DFT results

TiTa2N3 (Cm) was studied in DFT-PBEsol, where its softest optical mode frequency at q = 0 (negative if unstable) equals 163.9 cm-1, its λ equals 0.301 and its conduction-electron mean free path at room temperature equals 5.525 nm. MgNaBN2 (I-4m2) was studied in DFT-PBEsol, where its softest optical mode frequency at q = 0 (negative if unstable) equals 168.3 cm-1, its mean clamped-ion dielectric constant equals 3.081, its directionally averaged long-wavelength refractive index equals 1.755 and its birefringence (ne − no) equals 0.233. Within DFT-r2SCAN, ZnCu2CdBa (I-4m2) (at the lattice parameters of BaCdAu2Zn) is found to have a softest optical mode frequency at q = 0 (negative if unstable) of 57.18 cm-1. Within DFT-PBEsol, ordered Mg0.5Cd0.25Zn0.25Se (Cm) is found to have a softest optical mode frequency at q = 0 (negative if unstable) of 39.49 cm-1, a mean clamped-ion dielectric constant of 5.943 and a directionally averaged long-wavelength refractive index of 2.438. Within DFT-r2SCAN, ordered Sr0.75Ca0.25Cl2 (I4/mmm) is found to have a softest optical mode frequency at q = 0 (negative if unstable) of 33.62 cm-1. Within DFT-r2SCAN, CuSc2Mg2 (I4/mmm) (ε_[100] = -0.5%, uniaxial) is found to have a softest optical mode frequency at q = 0 (negative if unstable) of 122.3 cm-1. TiF3 (Pm-3m) was studied in optB88-vdW, where its softest optical mode frequency at q = 0 (negative if unstable) equals 178.0 cm-1. In3BP4 (R3m) was studied in PET-MAD-S 1.6 (machine-learned potential), where its softest optical mode frequency at q = 0 (negative if unstable) equals 44.27 cm-1. Au5PtCr2 (I4/mmm) was studied in DFT-PBEsol, where its softest optical mode frequency at q = 0 (negative if unstable) equals 61.35 cm-1. Within DFT-PBEsol, L12 Ni3Ge (Pm-3m) (-1.5% biaxial strain in the (111) plane) is found to have a softest optical mode frequency at q = 0 (negative if unstable) of 170.3 cm-1. Within DFT-PBEsol, Ga3AlCa (I-4m2) is found to have a softest optical mode frequency at q = 0 (negative if unstable) of 12.77 cm-1. Ga2Sc3YN6 (P2/m) was studied in SevenNet-0+D3(BJ) (machine-learned potential), where its softest optical mode frequency at q = 0 (negative if unstable) equals 66.16 cm-1. WPd3 (I4/mmm) (at 5 GPa) was studied in EAM (force field), where its softest optical mode frequency at q = 0 (negative if unstable) equals 121.4 cm-1. Co4PdPt3 (I4/mmm) was studied in DFT-r2SCAN, where its softest optical mode frequency at q = 0 (negative if unstable) equals 21.08 cm-1. ordered CdS0.5Se0.5 (I-42d) was studied in DFT-r2SCAN, where its softest optical mode frequency at q = 0 (negative if unstable) equals 46.43 cm-1. ordered Ba0.8Ca0.2Se (R-3m) was studied in DFT-HSE06, where its softest optical mode frequency at q = 0 (negative if unstable) equals 40.33 cm-1. C12H4Br4O2 (P2_1/c) (2 GPa) was studied in rVV10, where its softest optical mode frequency at q = 0 (negative if unstable) equals 43.77 cm-1. Within DFT-PBEsol, Nb2Ta3CN4 (P-6m2) is found to have a softest optical mode frequency at q = 0 (negative if unstable) of 87.97 cm-1, a phonon-limited basal-plane resistivity at room temperature of 14.72 μΩ·cm, a c-axis electron-phonon resistivity at room temperature of 158.2 μΩ·cm, a λ of 0.198 and a conduction-electron mean free path at room temperature of 10.06 nm. Co2C (Pnnm) was studied in DFT-r2SCAN, where its softest optical mode frequency at q = 0 (negative if unstable) equals 136.3 cm-1. RbIrSe2 (R3m) was studied in DFT-r2SCAN, where its softest optical mode frequency at q = 0 (negative if unstable) equals 72.35 cm-1, its lattice thermal conductivity at room temperature, averaged over x, y and z equals 7.816 W/m-K, its phonon thermal conductivity perpendicular to the c-axis at room temperature equals 10.56 W/m-K, its c-axis κ_lat at room temperature equals 2.320 W/m-K and its directionally averaged lattice thermal conductivity at room temperature without isotope scattering equals 8.027 W/m-K. Lu3LaO6 (R3) (at the lattice parameters of LaY3O6) was studied in DFT-r2SCAN, where its softest optical mode frequency at q = 0 (negative if unstable) equals 95.18 cm-1, its mean clamped-ion dielectric constant equals 4.056, its directionally averaged long-wavelength refractive index equals 2.014 and its birefringence (ne − no) equals -0.058. Ba2AuO2Cl (R-3m) was studied in PET-MAD-S 1.6 (machine-learned potential), where its softest optical mode frequency at q = 0 (negative if unstable) equals 39.55 cm-1, its lattice thermal conductivity at room temperature, averaged over x, y and z equals 2.607 W/m-K, its phonon thermal conductivity perpendicular to the c-axis at room temperature equals 2.979 W/m-K, its c-axis κ_lat at room temperature equals 1.865 W/m-K and its directionally averaged lattice thermal conductivity at room temperature without isotope scattering equals 2.620 W/m-K. Within PET-OMat-S (machine-learned potential), ordered TiTe0.75Se0.25 (C2) is found to have a softest optical mode frequency at q = 0 (negative if unstable) of 98.13 cm-1. Within DFT-HSE06, ordered ZnS0.4Se0.2Te0.4 (R3m) (ε_[1-100] = +1.5%, uniaxial) is found to have a softest optical mode frequency at q = 0 (negative if unstable) of 34.87 cm-1. Within DFT-PBEsol, LuFrS2 (P6_3/mmc) (at the lattice parameters of FrLuSe2) is found to have a softest optical mode frequency at q = 0 (negative if unstable) of 26.28 cm-1, a mean clamped-ion dielectric constant of 5.307, a directionally averaged long-wavelength refractive index of 2.304 and a birefringence (ne − no) of -0.083. Within MACE-MPA-0 (machine-learned potential), InNiY2 (P4/mmm) is found to have a softest optical mode frequency at q = 0 (negative if unstable) of 80.11 cm-1. Within DFT-PBEsol, AlInMgTe4 (I-4) (ε_[100] = -2%, uniaxial) is found to have a softest optical mode frequency at q = 0 (negative if unstable) of 50.35 cm-1, a mean clamped-ion dielectric constant of 8.682 and a directionally averaged long-wavelength refractive index of 2.947. Within DFT-PBEsol, CuInPd (P21/m) is found to have a softest optical mode frequency at q = 0 (negative if unstable) of 85.10 cm-1, a λ of 0.260 and a conduction-electron mean free path at room temperature of 17.08 nm. Within DFT-HSE06, ReO3-type WO3 ((111) biaxial strain, ε∥ = +3.6%, ε⊥ = 0) is found to have a softest optical mode frequency at q = 0 (negative if unstable) of -455.8 cm-1. Hg4STe3 (R3m) was studied in PET-OMat-S (machine-learned potential), where its softest optical mode frequency at q = 0 (negative if unstable) equals 17.96 cm-1. Within DFT-r2SCAN, Au3Cu (Pm-3m) is found to have a softest optical mode frequency at q = 0 (negative if unstable) of 79.80 cm-1. Within PET-MAD-S 1.6 (machine-learned potential), KSbTe2 (C2/c) is found to have a softest optical mode frequency at q = 0 (negative if unstable) of 18.31 cm-1.